Simulation summary

formula; space group; case; theory; phonon frequency at 50% of cumulative κ_lat (grain size 100 nm) [1/cm]; phonon frequency at 90% of cumulative κ_lat (grain size 100 nm) [1/cm]
trigonal CaGeSeO6; P312; at a temperature of 600 K; r2SCAN; 113; 319
La2CoCrO6; R-3; at 300 K; r2SCAN+U; 104; 353
orthorhombic Al2TiO5 (dialuminium titanium pentaoxide); Cmc21; at a temperature of 300 K; r2SCAN; 124; 423
tetragonal AlGaBiSe4; P4/nnc; at a temperature of 300 K; r2SCAN+rVV10; 40; 158
tetragonal Sn2BeMgAs4; I-4; at a temperature of 600 K; r2SCAN+rVV10; 54; 118
tetragonal SnGa2MgAs4; I-42m; at a temperature of 600 K; r2SCAN+rVV10; 55; 133
triclinic MoZr2O6; P-1; at a temperature of 600 K; r2SCAN+U; 127; 303
rhombohedral TiIn2CaO6; R3; at a temperature of 300 K; r2SCAN; 77; 205
rhombohedral TaCu3TeS3; R3m; at a temperature of 300 K; r2SCAN; 46; 65
rhombohedral ZnCoTiP3O12; R3c; at a temperature of 300 K; r2SCAN+U; 70; 260
triclinic AuCuF4; P-1; at a temperature of 300 K; r2SCAN; 46; 195
rhombohedral Ba2TeSe; R-3m; at a temperature of 300 K; r2SCAN+rVV10; 57; 93